First-principles data

Compound	Symmetry	Theory	Result
tetragonal Sr$_2$PbHf$_3$O$_9$	P4/mmm	DFT-PBE	conventional cell volume (15 atoms) 213.3 Å³
rhombohedral LiBiSe$_3$	R$\bar{3}$c	DFT-PBE	conventional cell volume (hexagonal axes) 775.6 Å³; number of atoms in the cell 30
Al3InSb3N	R3m	MACE-MPA-0 (machine-learned potential)	conventional cell volume (hexagonal axes, 24 atoms) 594.2 Å³; volume per atom 24.76 Å³
trigonal Ag$_2$ZnSnO$_4$	P$\bar{3}$m1	DFT-PBE	conventional cell volume 118.7 Å³; number of atoms in the cell 8
AuCu3-type YIn3	Pm-3m	DFT-PBEsol	conventional cell volume (Z = 1) 95.28 Å³
ZrTaSi3C5	Cm	SevenNet-l3i5 (machine-learned potential)	conventional cell volume (20 atoms) 245.4 Å³
monoclinic Nb$_3$WMo$_2$	Cm	PET-OMat-S (machine-learned potential)	conventional cell volume 204.0 Å³; number of formula units Z 2
orthorhombic Ga$_3$Al$_2$PSb$_4$	Imm2	DFT-PBEsol	conventional cell volume 539.1 Å³; number of formula units Z 2; volume per atom 26.95 Å³
cubic TaAg$_3$	Pm$\bar{3}$m	EAM (force field)	conventional cell volume 68.39 Å³; number of formula units Z 1; volume per atom 17.10 Å³
monoclinic Cu$_2$CdSnS$_2$Se$_2$	C2	DFT-r2SCAN	conventional cell volume 364.9 Å³; number of formula units Z 2
monoclinic RbAuTeSe$_2$	C2/c	PBEsol+D3(BJ)	conventional cell volume (20 atoms) 557.4 Å³
monoclinic Bi$_2$MoO$_5$Cl$_2$	P2/c	r2SCAN+rVV10	conventional cell volume 665.2 Å³; number of formula units Z 4
triclinic KV$_{15}$F$_{48}$	P$\bar{1}$	r2SCAN+U	conventional cell volume 819.2 Å³; number of formula units Z 1; volume per atom 12.80 Å³
cubic AuBi$_2$	Fm$\bar{3}$m	SevenNet-0 (machine-learned potential)	conventional cell volume (Z = 4) 353.6 Å³; volume per atom 29.47 Å³
trigonal Ba$_3$SrZr$_2$Nb$_2$O$_{12}$	P$\bar{3}$	DFT-r2SCAN	conventional cell volume 596.8 Å³; number of atoms in the cell 40
monoclinic SrO$_2$	C2/c	DFT-r2SCAN	conventional cell volume (12 atoms) 180.0 Å³
cubic BN	-	SCAN+rVV10	conventional cell volume (8 atoms) 46.83 Å³; volume per atom 5.854 Å³
orthorhombic TaVRe	Imma	PET-MAD-S 1.6 (machine-learned potential)	conventional cell volume (Z = 4) 187.8 Å³
tetragonal TaIr$_2$Ga	P4/mmm	PET-OMat-S (machine-learned potential)	conventional cell volume (4 atoms) 60.64 Å³
CsCl-type LiMg	-	PET-MAD-S 1.6 (machine-learned potential)	conventional cell volume 40.36 Å³; number of formula units Z 1; volume per atom 20.18 Å³
La5Cu	P4/mmm	DFT-r2SCAN	conventional cell volume 196.9 Å³; number of atoms in the cell 6
tetragonal ScTa$_4$Fe$_5$	P4/mmm	MS-B86bl	conventional cell volume (10 atoms) 143.2 Å³
monoclinic MgCu$_2$Ga$_4$	C2/m	DFT-r2SCAN	conventional cell volume 221.6 Å³; number of formula units Z 2
tetragonal Rb$_2$TiClBr$_5$	I4mm	DFT-HSE06	conventional cell volume 598.5 Å³; number of formula units Z 2